Simulation summary

Formula  Space group  Theory  Bulk elastic modulus [GPa]
TcVHf  Imma  r2SCAN  204